Formula, Symmetry, Functional, Result
ZrSn2SSe5, Cm, r²SCAN+D3(BJ), cell volume 465.3 Å³; number of formula units Z 2
In2PSb, P-4m2, GGA-PBEsol, cell volume (4 atoms) 96.72 Å³
LiNbO3-type zinc metatitanate, R3c, r²SCAN, conventional cell volume (hexagonal axes) 307.7 Å³; number of formula units Z 6
La₄SnSe₃, I4/mmm, HSE, cell volume (16 atoms) 481.3 Å³; volume per atom 30.08 Å³
LaAu2Al3, P6/mmm, GGA-PBE, unit cell volume (6 atoms) 120.0 Å³; volume per atom 20.00 Å³
Sr3Hg3Pb2Bi, P3m1, r²SCAN, unit cell volume (Z = 1) 285.8 Å³
NiFe₃O₆, P1, r²SCAN+U, volume of the unit cell (Z = 1) 99.20 Å³; volume per atom 9.920 Å³
boron monoarsenide, P6₃/mmc, rev-vdW-DF2, unit cell volume 72.84 Å³; number of formula units Z 2; volume per atom 18.21 Å³
CsOsF6, R-3m, GGA-PBEsol, cell volume (hexagonal axes) 451.9 Å³; number of atoms in the cell 24; volume per atom 18.83 Å³
silver metaniobate, Pm3̄m, r²SCAN, unit cell volume (5 atoms) 62.20 Å³; volume per atom 12.44 Å³
La₂NiIn₄Ge₂, I4/mmm, GGA-PBEsol, cell volume V 414.5 Å³; number of atoms in the cell 18; volume per atom 23.03 Å³
Pb₃SnI₂Br₆, C2/m, r²SCAN+rVV10, unit cell volume 911.3 Å³; number of formula units Z 2